DFT results

At the GGA-PBEsol level, B$_{2}$PN (space group No. 122) shows an average volume per atom of 8.5 Å^3/atom.

At the r²SCAN level, MgFeAl2 (space group Cmcm) shows an average volume per atom of 16.1 Å^3/atom.